First-principles data

With r2SCAN+rVV10, we obtain for C2H10Cl4N2Zn in P212121, orthorhombic a mean Bader basin volume (N) of 12.3 Å³, a mean Bader basin volume (H) of 4.2 Å³, a mean Bader basin volume (Zn) of 12.4 Å³, a mean Bader basin volume (C) of 7.9 Å³ and a mean Bader basin volume (Cl) of 33.2 Å³. Calculations on C10H10Cl2Cr2N2O6 in P21/c, monoclinic with r2SCAN+rVV10 yield a mean Bader basin volume (N) of 12.4 Å³, a mean Bader basin volume (H) of 4.7 Å³, a mean Bader basin volume (Cr) of 7.7 Å³, a mean Bader basin volume (C) of 10.3 Å³, a mean Bader basin volume (O) of 17.6 Å³ and a mean Bader basin volume (Cl) of 30.7 Å³. Calculations on AlF6K2Tl in R-3, rhombohedral with r2SCAN meta-GGA yield a mean Bader basin volume (K) of 19.9 Å³, a mean Bader basin volume (Tl) of 28.7 Å³, a mean Bader basin volume (Al) of 3.0 Å³ and a mean Bader basin volume (F) of 15.5 Å³. Calculations on At4CaLi2 in C2/m, monoclinic with r2SCAN+rVV10 yield a mean Bader basin volume (Li) of 4.4 Å³, a mean Bader basin volume (Ca) of 15.0 Å³ and a mean Bader basin volume (At) of 56.4 Å³. With r2SCAN meta-GGA, we obtain for Al3NiY10 in P63/mmc, hexagonal a mean Bader basin volume (Ni) of 33.0 Å³ and a mean Bader basin volume (Al) of 37.6 Å³. With r2SCAN meta-GGA, we obtain for AlNdNi in P-62m, hexagonal a mean Bader basin volume (Nd) of 20.0 Å³, a mean Bader basin volume (Ni) of 22.2 Å³ and a mean Bader basin volume (Al) of 15.5 Å³. Calculations on Cl18K2Nb6Zr in R-3, rhombohedral with r2SCAN meta-GGA yield a mean Bader basin volume (K) of 23.0 Å³, a mean Bader basin volume (Zr) of 14.0 Å³, a mean Bader basin volume (Nb) of 14.1 Å³ and a mean Bader basin volume (Cl) of 27.3 Å³. With r2SCAN+U, we obtain for Co2NiO6Rh in R3, rhombohedral a mean Bader basin volume (Ni) of 8.4 Å³, a mean Bader basin volume (Co) of 7.8 Å³, a mean Bader basin volume (Rh) of 10.4 Å³ and a mean Bader basin volume (O) of 10.3 Å³.